Simulation summary

When tetradymite-type Sb2Te2Se (temperature: 600, doping: 20) is calculated with r2SCAN, the conductivity effective mass at an electron concentration of 10²⁰ cm⁻³ and 600 K is 0.25 m₀, the n-type Fermi surface complexity factor Nv*K* at 10²⁰ cm⁻³ and 600 K is 3.9, the n-type PF_max (best axis, 600 K, τ = 10 fs) is 56.1 μW/(cm K²), the ratio of the maximum n-type power factor along the best axis to the worst-axis power factor at the same carrier concentration and 600 K is 1.0, the p-type Nv*K* at 600 K and a carrier density of 10²⁰ cm⁻³ is 10.9 and the best-to-worst-axis S²σ ratio at 600 K, at the hole concentration that maximizes the best-axis S²σ is 1.4.